DFT results

YTh2Si2 (P4/mbm) was studied in r2SCAN, where its volume equals 25.2 Å³ per atom.